Calculated properties

YOsB2 (Pnma) by DFT-r2SCAN -> elastic constant (C44) 173 GPa, elastic constant (C55) 151 GPa, elastic constant (C66) 104 GPa
rhombohedral RbErS₂(101̄4) on top of SiC(110) (F4̄3m) by r2SCAN+rVV10 -> work of separation 1.29 J/m², shortest distance across 2.28 Å, interface dipole -2.15 eV
Zr2NbB4 (Immm) by DFT-r2SCAN -> density of states within about 0.2 eV of the Fermi level 0.372 states/eV per atom
CaMg₂RuH₈ (P3̄m1) by DFT-r2SCAN -> volume 9.5 Å³ per atom
Ca2ScO3 (Immm) by DFT-r2SCAN -> nearest neighbours (Sc–O) 2.22 Å, nearest neighbours (Ca–O) 2.33 Å
La₉InAl₂ (P4/mmm) by DFT-r2SCAN -> nearest neighbours (La–Al) 3.51 Å, nearest neighbours (La–La) 3.52 Å, nearest neighbours (La–In) 3.55 Å
CdGeIrO₆ (P3̄1c) by DFT-r2SCAN -> volume 11.8 Å³ per atom
AgAuBr2Cl2 (P-1), -4.5% biaxial strain in the (001) plane by r2SCAN+D3(BJ) -> lowest optical phonon at the zone centre (negative if imaginary) 26.43 cm⁻¹
Ti3V2Zn (P4/mmm) by DFT-r2SCAN -> permittivity at 633 nm (ε1) 4.3, permittivity at 633 nm (ε2) 20
a-Ni₀.₈Al₀.₂ by DFT-r2SCAN (remark: a learned potential made the glass; some cells are partly ordered) -> harmonic heat capacity (500 K) 0.459 J/(g K), harmonic heat capacity (600 K) 0.465 J/(g K)
Al₂O₃ with a SnTi overlayer by DFT-r2SCAN (remark: a learned potential made the glass) -> work function of the parted electrode 4.18 eV, unrelaxed work of separation 0.758 J/m²
Y₂(CN₂)₃ (C2/m), Y 3d5/2 core electrons by DFT-HSE06 -> binding energy from the valence band top 155.08 eV